Simulation summary

Calculations on orthorhombic CuAu3Al2 (Pmc2_1, no. 26) with r²SCAN yield a cell volume (Z = 2) of 184.8 Å³.
With PET-OMat-S (machine-learned potential), we obtain for HfTa3Si4 (Pmm2) a cell volume of 132.4 Å³, a number of atoms in the cell of 8 and a volume per atom of 16.55 Å³.